First-principles data

r2SCAN gives Ca2HfZrSb3P (Pm) a ρ_calc of 5.888 g/cm3, an average nearest-neighbor distance of 2.867 Å, a unit cell dimension a of 7.170 Å, a lattice parameter b of 4.094 Å, a cell parameter along the c axis of 7.544 Å and a lattice angle β of the conventional cell of 108.1 degrees. r2SCAN predicts that cubic Ge3P4 (P-43m) has a ρ_calc of 3.98 g/cm3, an energy above the lowest-energy combination of other phases of 45 meV/atom and a crystal binding energy relative to isolated atoms of 3.57 eV per atom. r2SCAN gives CsSnI2Br perovskite (P4/mmm) a ρ_calc of 4.274 g/cm3, an average nearest-neighbor distance of 3.265 Å, a unit cell dimension a of 6.265 Å, a cell parameter along the c axis of 5.794 Å and a minimum Sn–neighbor distance d_min of 2.897 Å. r2SCAN+rVV10 predicts that monoclinic molybdenum oxide MoO3 (P2/c) (no spin) has a ρ_calc of 4.64 g/cm3 and a crystal binding energy relative to isolated atoms of 5.73 eV per atom. Experiment gives MoO3 (orthorhombic, Pnma) a density of 4.692 g/cm³. Experiment gives MoO3 (rhombic, Pnma) a cohesive energy of 5.5367 eV per atom (0 K).